{"compound": "LaSrB12", "space_group": "P4/mmm, No. 123", "method": "r2SCAN", "ε2 at 3 eV excluding the intraband (Drude) term": 5.6, "ε2 at 5 eV excluding the intraband (Drude) term": 8.4}
{"compound": "Bi3Sr4", "space_group": "I-43d, No. 220", "method": "r²SCAN+rVV10", "ε2 at 0.5 eV excluding the intraband (Drude) term": 39, "ε2 at 0.75 eV excluding the intraband (Drude) term": 6.6, "ε2 at 1 eV excluding the intraband (Drude) term": 6.4, "ε2 at 1.25 eV excluding the intraband (Drude) term": 5.4, "ε2 at 1.5 eV excluding the intraband (Drude) term": 2.0, "ε2 at 2 eV excluding the intraband (Drude) term": 0.43}
{"compound": "Ag2Au5Al2", "space_group": "C2/m", "method": "r2SCAN", "ε2 at 3 eV excluding the intraband (Drude) term": 6.9, "ε2 at 5 eV excluding the intraband (Drude) term": 4.3}
{"compound": "Sn8PdY4", "space_group": "Pmm2, No. 25", "method": "r2SCAN", "ε2 at 0.5 eV excluding the intraband (Drude) term": 80, "ε2 at 0.75 eV excluding the intraband (Drude) term": 47, "ε2 at 1 eV excluding the intraband (Drude) term": 31, "ε2 at 1.25 eV excluding the intraband (Drude) term": 27, "ε2 at 1.5 eV excluding the intraband (Drude) term": 24, "ε2 at 2 eV excluding the intraband (Drude) term": 20}
{"compound": "InAu6Hf2", "space_group": "C2/m, No. 12", "method": "r2SCAN", "ε2 at 3 eV excluding the intraband (Drude) term": 16, "ε2 at 5 eV excluding the intraband (Drude) term": 9.6}
{"compound": "Y2Rh3IrP4", "space_group": "P-4m2", "method": "r2SCAN", "ε2 at 3 eV excluding the intraband (Drude) term": 14, "ε2 at 5 eV excluding the intraband (Drude) term": 8.1}
{"compound": "Zn11RuZr", "space_group": "C2/m, No. 12", "method": "r2SCAN", "ε2 at 3 eV excluding the intraband (Drude) term": 18, "ε2 at 5 eV excluding the intraband (Drude) term": 9.3}
{"compound": "Pt2Ba3", "space_group": "P-3m1, No. 164", "method": "r2SCAN", "ε2 at 0.5 eV excluding the intraband (Drude) term": 30, "ε2 at 0.75 eV excluding the intraband (Drude) term": 26, "ε2 at 1 eV excluding the intraband (Drude) term": 15, "ε2 at 1.25 eV excluding the intraband (Drude) term": 14, "ε2 at 1.5 eV excluding the intraband (Drude) term": 7.7, "ε2 at 2 eV excluding the intraband (Drude) term": 4.4}
{"compound": "Zn4CuSr2Ge3", "space_group": "P-4m2, No. 115", "method": "r2SCAN", "ε2 at 3 eV excluding the intraband (Drude) term": 16, "ε2 at 5 eV excluding the intraband (Drude) term": 7.5}
{"compound": "Al2NbTi3C2", "space_group": "P3m1, No. 156", "method": "r2SCAN", "ε2 at 3 eV excluding the intraband (Drude) term": 16, "ε2 at 5 eV excluding the intraband (Drude) term": 13}
{"compound": "GaInSr3Si2", "space_group": "Imm2, No. 44", "method": "r2SCAN", "ε2 at 0.5 eV excluding the intraband (Drude) term": 6.2, "ε2 at 0.75 eV excluding the intraband (Drude) term": 7.8, "ε2 at 1 eV excluding the intraband (Drude) term": 11, "ε2 at 1.25 eV excluding the intraband (Drude) term": 9.8, "ε2 at 1.5 eV excluding the intraband (Drude) term": 10, "ε2 at 2 eV excluding the intraband (Drude) term": 11}
{"compound": "ZrRh2Ag", "space_group": "P4/mmm", "method": "r2SCAN", "ε2 at 0.5 eV excluding the intraband (Drude) term": 24, "ε2 at 0.75 eV excluding the intraband (Drude) term": 28, "ε2 at 1 eV excluding the intraband (Drude) term": 26, "ε2 at 1.25 eV excluding the intraband (Drude) term": 15, "ε2 at 1.5 eV excluding the intraband (Drude) term": 13, "ε2 at 2 eV excluding the intraband (Drude) term": 31}
{"compound": "PdMgDy", "space_group": "P-62m, No. 189", "method": "r2SCAN", "ε2 at 0.5 eV excluding the intraband (Drude) term": 95, "ε2 at 0.75 eV excluding the intraband (Drude) term": 68, "ε2 at 1 eV excluding the intraband (Drude) term": 39, "ε2 at 1.25 eV excluding the intraband (Drude) term": 21, "ε2 at 1.5 eV excluding the intraband (Drude) term": 18, "ε2 at 2 eV excluding the intraband (Drude) term": 14}
{"compound": "Al4Pd4La3", "space_group": "Immm, No. 71", "method": "r2SCAN", "ε2 at 0.5 eV excluding the intraband (Drude) term": 57, "ε2 at 0.75 eV excluding the intraband (Drude) term": 40, "ε2 at 1 eV excluding the intraband (Drude) term": 34, "ε2 at 1.25 eV excluding the intraband (Drude) term": 29, "ε2 at 1.5 eV excluding the intraband (Drude) term": 27, "ε2 at 2 eV excluding the intraband (Drude) term": 17}
{"compound": "Pd7MgSb2As2", "space_group": "I4/mmm, No. 139", "method": "r2SCAN", "ε2 at 0.5 eV excluding the intraband (Drude) term": 67, "ε2 at 0.75 eV excluding the intraband (Drude) term": 63, "ε2 at 1 eV excluding the intraband (Drude) term": 44, "ε2 at 1.25 eV excluding the intraband (Drude) term": 45, "ε2 at 1.5 eV excluding the intraband (Drude) term": 30, "ε2 at 2 eV excluding the intraband (Drude) term": 19}
{"compound": "Bi2AuAgBa2", "space_group": "P-6m2, No. 187", "method": "r²SCAN+rVV10", "ε2 at 0.5 eV excluding the intraband (Drude) term": 6.6, "ε2 at 0.75 eV excluding the intraband (Drude) term": 10, "ε2 at 1 eV excluding the intraband (Drude) term": 9.4, "ε2 at 1.25 eV excluding the intraband (Drude) term": 7.8, "ε2 at 1.5 eV excluding the intraband (Drude) term": 8.5, "ε2 at 2 eV excluding the intraband (Drude) term": 26}
{"compound": "Ba2AuGaP", "space_group": "P21/m", "method": "r²SCAN+rVV10", "ε2 at 0.5 eV excluding the intraband (Drude) term": 19, "ε2 at 0.75 eV excluding the intraband (Drude) term": 21, "ε2 at 1 eV excluding the intraband (Drude) term": 12, "ε2 at 1.25 eV excluding the intraband (Drude) term": 7.7, "ε2 at 1.5 eV excluding the intraband (Drude) term": 7.1, "ε2 at 2 eV excluding the intraband (Drude) term": 6.1}
{"compound": "InIrBaGe", "space_group": "P4/nmm, No. 129", "method": "r2SCAN", "ε2 at 3 eV excluding the intraband (Drude) term": 7.7, "ε2 at 5 eV excluding the intraband (Drude) term": 6.3}
{"compound": "ThGe2", "space_group": "Cmmm, No. 65", "method": "r2SCAN", "ε2 at 3 eV excluding the intraband (Drude) term": 17, "ε2 at 5 eV excluding the intraband (Drude) term": 10}
{"compound": "Ta3MoGa2C2", "space_group": "P3m1", "method": "r2SCAN", "ε2 at 0.5 eV excluding the intraband (Drude) term": 42, "ε2 at 0.75 eV excluding the intraband (Drude) term": 32, "ε2 at 1 eV excluding the intraband (Drude) term": 34, "ε2 at 1.25 eV excluding the intraband (Drude) term": 36, "ε2 at 1.5 eV excluding the intraband (Drude) term": 23, "ε2 at 2 eV excluding the intraband (Drude) term": 15}
{"compound": "Cu4NiY", "space_group": "P-6m2, No. 187", "method": "r2SCAN", "ε2 at 3 eV excluding the intraband (Drude) term": 8.2, "ε2 at 5 eV excluding the intraband (Drude) term": 5.3}
{"compound": "Bi2AuBa", "space_group": "Cmcm, No. 63", "method": "r²SCAN+rVV10", "ε2 at 0.5 eV excluding the intraband (Drude) term": 33, "ε2 at 0.75 eV excluding the intraband (Drude) term": 19, "ε2 at 1 eV excluding the intraband (Drude) term": 15, "ε2 at 1.25 eV excluding the intraband (Drude) term": 10, "ε2 at 1.5 eV excluding the intraband (Drude) term": 11, "ε2 at 2 eV excluding the intraband (Drude) term": 13}
{"compound": "YAu2Si", "space_group": "Cmcm", "method": "r2SCAN", "ε2 at 3 eV excluding the intraband (Drude) term": 15, "ε2 at 5 eV excluding the intraband (Drude) term": 6.9}
{"compound": "Hf4CuSi4", "space_group": "C2/m", "method": "r2SCAN", "ε2 at 3 eV excluding the intraband (Drude) term": 15, "ε2 at 5 eV excluding the intraband (Drude) term": 12}